First-principles data

* Rb2Al2Si3O10 (No. 43): r2SCAN meta-GGA peak center of the strongest Raman line 532 cm-1, percentage of the total Raman spectral area in the strongest line 17, Raman scattering efficiency of the most intense mode 12 ×10⁻⁹ per cm per sr, summed Raman efficiency ΣS_i (all peaks) 70 ×10⁻⁹ per cm per sr, average high-frequency dielectric constant ε_∞ 2.31
* (116) Cd2TeS surface (No. 115): r2SCAN meta-GGA valence band maximum below the vacuum level 5.75 eV
* HgGa4As4S (No. 160): HSE06 + SOC thermoelectric power of the undoped crystal parallel to the a axis at 600 K -531 μV/K, thermoelectric power of the undoped crystal parallel to the a axis at 900 K -370 μV/K, undoped thermopower at 600 K with ∇T along c -849 μV/K, undoped thermopower at 900 K with ∇T along c -578 μV/K
* Ba2MgIrO6 (Fm-3m), at 600 K: r2SCAN meta-GGA 100 × F_cubic/F_harmonic at classical thermal displacements 24, % of heat-carrying phonon scattering from 4ph processes 13, tunnelling contribution as a percentage of thermal conductivity 8